First-principles data

1. BaLa2Cr2TiO9 in Cmmm: r2SCAN+U magnetic moment 0.00 μB per formula unit
2. C3H3O3N7 in P-1: r2SCAN+rVV10 magnetic moment 0.00 μB per formula unit
3. MnRu2Li in Fm-3m: LDA (remark: not the ground state) magnetic moment 0.00 μB per formula unit
4. Na2CoP2O7 in P-421m: r2SCAN+U+rVV10 magnetic moment 0.00 μB per formula unit
5. Cu2Co9O11 in P-3m1: r2SCAN+U (remark: the magnetic order is undecided) magnetic moment 0.00 μB per formula unit
6. NaGd3N2F4 in P-3m1: PBE magnetic moment 0.00 μB per formula unit
7. Hf5AuBi2 in Cmcm: r2SCAN+rVV10 magnetic moment 0.00 μB per formula unit
8. TcAl2 in Cmcm: r²SCAN magnetic moment 0.00 μB per formula unit
9. Mn3SbAs in P3m1: HSE06+D3 magnetic moment 0.00 μB per formula unit
10. Nd3Ga3Al2SnO14 in P321: r²SCAN (remark: 4f moments left out) magnetic moment 0.00 μB per formula unit
11. SbSi3N3 in P63mc: HSE06 magnetic moment 0.00 μB per formula unit
12. NiFe9 in P-6m2: LAK (remark: another spin order may be lower) magnetic moment 25.31 μB per formula unit
13. FePt3Cu4 in P-1: HSE06 (remark: another spin order may be lower) magnetic moment 3.42 μB per formula unit
14. HoTh2Si2 in P4/mbm: r²SCAN (remark: 4f moments left out) magnetic moment 0.00 μB per formula unit
15. RbNaPbTe2 in I-4m2: HSEsol magnetic moment 0.00 μB per formula unit
16. MnSi in F-43m: PBEsol (remark: another spin order may be lower) magnetic moment 2.55 μB per formula unit